First-principles data

Within DFT (r2SCAN), platinum selenide (PtSe$_2$) (space group Cmcm) is found to have a DOS at E$_F$ of 0.30 per eV per atom.